First-principles data

Compound  Theory  Interface energy [J/m²]
Li in contact with InAlAs2(110)  r2SCAN  -3.33
Zr5Si3 in contact with InAlP2(001)  r2SCAN  -0.189
VP in contact with β-Ga2O3(001)  r2SCAN  1.26
WSi2 on Si(001), with segregated S  r2SCAN  1.55
PdCu in contact with AlGaN2(0001)  r2SCAN  1.46
Pd5In3 in contact with InAlP2(001)  r2SCAN  0.83
ZrPt3 in contact with ZnO(000-1)  r2SCAN  -0.10
TaCr2 in contact with GaAs(001)  r2SCAN  1.06
PdGe on Cd2SeTe(110)  r2SCAN  0.62
ZrGe2 in contact with InGaAs2(001)  r2SCAN  -0.187
ScSn2 in contact with 3C-SiC(001)  r2SCAN  1.42
Ni3Si in contact with ZnSe(001)  r2SCAN  1.17